BeHgS4Zn2 (I-42m); PBEsol; elastic constant C13 62.79 GPa; elastic constant C33 101.0 GPa; elastic constant C44 45.94 GPa; Poisson's ratio (Hill average) 0.307; longitudinal speed of sound in a polycrystal 4.921 km/s; transverse speed of sound in a polycrystal 2.596 km/s
CoNiZn2 (P4/mmm); PBEsol; elastic constant C13 163.5 GPa; elastic constant C33 214.8 GPa; elastic constant C44 137.3 GPa; Poisson's ratio (Hill average) 0.316; longitudinal speed of sound in a polycrystal 5.581 km/s; transverse speed of sound in a polycrystal 2.897 km/s
Bi2Ge2S2Te3 (R3m); rVV10; elastic constant C13 23.92 GPa; elastic constant C33 38.19 GPa; elastic constant C44 16.87 GPa; Poisson's ratio (Hill average) 0.306
CTi2 (P-3m1), at the lattice parameters of CV2; r2SCAN; elastic constant C13 167.9 GPa; elastic constant C33 450.9 GPa; elastic constant C44 62.47 GPa; Poisson's ratio (Hill average) 0.340; longitudinal speed of sound in a polycrystal 8.791 km/s; transverse speed of sound in a polycrystal 4.329 km/s